First-principles data

formula, symmetry, functional, remark, result
Ca2AgZn2P3, P63/mmc, DFT-r2SCAN, -, net magnetic moment 0.00 μB/formula unit
AgIrCo, "I4mm, #107", WC, another spin order may be lower, net moment m per formula unit 1.91 Bohr magnetons
MnCuRbTe2, "I-4m2, #119", PBEsol+SOC, other calculations of this phase find no net moment, total magnetic moment 4.98 μB/formula unit
barium zinc fluoride, "Cmc21, #36", DFT-r2SCAN, -, total spin moment per formula unit 0.00 μB
CsNaLa2O4, Pmc21, r2SCAN+rVV10, -, total spin moment 0.00 μB/formula unit
Cu3AgRh2, "P4/mmm, #123", r2SCAN+rVV10, another spin order may be lower, net moment 1.66 μB/formula unit
TaNbSe2Cl2, Pmn21, optB86b-vdW, -, total spin moment 0.00 μB per formula unit
Na3FeB2O6, "P21/c, #14", r2SCAN+U, -, net magnetic moment 0.00 μB/formula unit
HfRb4S4, "P-421c, #114", DFT-PBE, -, total spin moment per formula unit 0.00 μB
Mn3CrLiO8, "R3m, #160", PBE+U, -, total spin moment 12.00 μB per formula unit
lithium yttrium borohydride, "P-42m, #111", r2SCAN+rVV10, -, magnetic moment 0.00 μB per formula unit
Hf2Co4AgAu, I4/mmm, DFT-r2SCAN, another spin order may be lower, total magnetic moment 1.84 μB per formula unit
Zr15NdO32, "P1, #1", DFT-PBEsol, 4f moments left out, magnetic moment 0.00 μB/formula unit
Nd2ScSi2, P4/mbm, DFT-r2SCAN, 4f moments left out, net magnetic moment 0.4 μB per formula unit
MgLa2GeO6, "P-1, #2", DFT-r2SCAN, -, magnetic moment 0.00 μB per formula unit
SrCsBrCl2, "I4/mcm, #140", r2SCAN+rVV10, -, magnetic moment 0.00 μB per formula unit
Mg5Sc3, "Im-3m, #229", DFT-r2SCAN, -, total spin moment 0.00 μB/formula unit
ScPS, "Cmcm, #63", DFT-r2SCAN, -, magnetic moment per formula unit 0.00 μB
Mn2MgBaKAs3, "P4/nmm, #129", r2SCAN+rVV10, -, net magnetic moment 0.00 μB per formula unit
SnO5S, "P4122, #91", DFT-HSE06, -, total spin moment per formula unit 0.00 μB
AlEr2Si2, "Immm, #71", DFT-r2SCAN, 4f moments left out, net magnetic moment 0.00 μB per formula unit
LiLaMnO4, P4/nmm, DFT-r2SCAN, another spin order may be lower, total spin moment 3.00 μB/formula unit
BaTi2Se5, Cm, DFT-r2SCAN, -, magnetic moment 0.00 μB per formula unit
Ni4Ru3Co, "P4/mmm, #123", WC, another spin order may be lower, total spin moment 2.82 μB/formula unit